rhombohedral Sc<sub>2</sub>YS (space group R-3m, rhombohedral)
functional: HSE06
DOS within ~0.2 eV of E<sub>F</sub>: 0.843 states/eV per atom
mean Fermi speed: 2.441 10⁵ m/s
VRH shear modulus G: 30.42 GPa
VRH-averaged elastic modulus E: 78.61 GPa
elastic constant C<sub>11</sub>: 116.5 GPa
elastic constant C<sub>12</sub>: 31.22 GPa

cubic Hf<sub>4</sub>BN<sub>3</sub> (space group Pm-3m, cubic)
functional: LDA
DOS within ~0.2 eV of E<sub>F</sub>: 0.276 states/eV per atom

cubic MgLa<sub>3</sub>O (space group Pm-3m, cubic), +2% uniaxial strain along [001], other dimensions held
functional: HSE06
DOS within ~0.2 eV of E<sub>F</sub>: 0.566 states/eV per atom

Fe4Pt2Pd3 (space group C2/m)
functional: PBEsol+SOC
DOS within ~0.2 eV of E<sub>F</sub>: 0.798 states/eV per atom
maximum local spin moment: 3.017 μB
largest orbital moment magnitude on any atom: 0.091 μB

Ti2TaCo3 (space group P4/mmm), (101) surface, 11.0 Å film
functional: PBEsol
DOS within ~0.2 eV of E<sub>F</sub>: 0.725 states/eV per atom
spin polarization near the Fermi level: 0.19 %
maximum local spin moment: 0.685 μB

tetragonal Cu<sub>3</sub>In<sub>4</sub>Sn (space group P4mm, tetragonal)
functional: r2SCAN
remark: doubtful
DOS within ~0.2 eV of E<sub>F</sub>: 0.323 states/eV per atom

cubic FeSi<sub>2</sub>(110) slab (space group Fm-3m, cubic), 7.6 Å film
functional: PBEsol
DOS within ~0.2 eV of E<sub>F</sub>: 0.706 states/eV per atom

Au3Ni4In2 (space group C2/m), +2% biaxial strain in the (001) plane, other dimensions held
functional: r2SCAN
DOS within ~0.2 eV of E<sub>F</sub>: 0.554 states/eV per atom
E<sub>strain</sub>: 12.76 meV per atom
average of the two in-plane principal stresses (tension taken as positive): 6.457 GPa

tetragonal Ti<sub>4</sub>Fe(110) slab (space group I4/m, tetragonal), 15.0 Å film
functional: HSE06
DOS within ~0.2 eV of E<sub>F</sub>: 0.685 states/eV per atom

rhombohedral Mn<sub>3</sub>C<sub>2</sub> (space group R-3c, rhombohedral)
functional: r2SCAN
DOS within ~0.2 eV of E<sub>F</sub>: 0.261 states/eV per atom
spin polarization near the Fermi level: -30.04 %
maximum local spin moment: 2.473 μB

rhombohedral Ti<sub>2</sub>VMo<sub>2</sub> (space group R-3m, rhombohedral), at 4 GPa
functional: PBEsol
DOS within ~0.2 eV of E<sub>F</sub>: 1.239 states/eV per atom

C54-TiSi<sub>2</sub>, -1.2% uniaxial strain along [100]
functional: AM05
DOS within ~0.2 eV of E<sub>F</sub>: 0.363 states/eV per atom
E<sub>strain</sub>: 2.157 meV per atom
stress along the uniaxial loading direction (positive for tension): -4.232 GPa

tetragonal Y<sub>2</sub>HfGa<sub>5</sub> (space group I4mm, tetragonal)
functional: HSE06
DOS within ~0.2 eV of E<sub>F</sub>: 0.329 states/eV per atom

rhombohedral BaMgAgGa (space group R3m, rhombohedral)
functional: r2SCAN
DOS within ~0.2 eV of E<sub>F</sub>: 0.590 states/eV per atom
mean Fermi speed: 3.612 10⁵ m/s

rhombohedral CoIrGeSi<sub>3</sub> (space group R3m, rhombohedral)
functional: HSE12+SOC
DOS within ~0.2 eV of E<sub>F</sub>: 0.224 states/eV per atom

TaCu, (101)-oriented film, about 10 Å thick ({221} on the underlying cubic axes), with Ni for the outermost Cu
functional: PBEsol
DOS within ~0.2 eV of E<sub>F</sub>: 0.815 states/eV per atom

cubic Hf<sub>3</sub>TaAs (space group Pm-3m, cubic)
functional: WC
DOS within ~0.2 eV of E<sub>F</sub>: 0.723 states/eV per atom

monoclinic V<sub>2</sub>MoS<sub>6</sub> (space group C2/m, monoclinic), 2D form, 2 layers
functional: HSE12s
remark: doubtful
DOS within ~0.2 eV of E<sub>F</sub>: 0.210 states/eV per atom

tetragonal Pd<sub>5</sub>ZnBi (space group P4/mmm, tetragonal), +2% biaxial strain in the (001) plane
functional: r2SCAN
remark: doubtful
DOS within ~0.2 eV of E<sub>F</sub>: 0.574 states/eV per atom
E<sub>strain</sub>: 4.273 meV per atom

trigonal BaLaCu<sub>2</sub>As<sub>2</sub> (space group P-3m1, trigonal)
functional: SCAN
DOS within ~0.2 eV of E<sub>F</sub>: 0.511 states/eV per atom

monoclinic La<sub>2</sub>Ni<sub>4</sub>Sb<sub>2</sub>CN (space group C2/m, monoclinic)
functional: PBEsol
DOS within ~0.2 eV of E<sub>F</sub>: 0.747 states/eV per atom

rhombohedral Hf<sub>3</sub>N<sub>2</sub>(10-11) slab (space group R-3c, rhombohedral), 4.6 Å film
functional: MS-PBEl
DOS within ~0.2 eV of E<sub>F</sub>: 0.488 states/eV per atom

rhombohedral Ti<sub>3</sub>S<sub>2</sub>SeTe<sub>3</sub> (space group R3, rhombohedral)
functional: r2SCAN+D3(BJ)
DOS within ~0.2 eV of E<sub>F</sub>: 0.383 states/eV per atom

L12 VPd<sub>3</sub>, +0.5% biaxial strain in the (001) plane
functional: AM05
DOS within ~0.2 eV of E<sub>F</sub>: 1.163 states/eV per atom
spin polarization near the Fermi level: 89.09 %
maximum local spin moment: 1.287 μB
E<sub>strain</sub>: 0.595 meV per atom
average of the two in-plane principal stresses (tension taken as positive): 1.394 GPa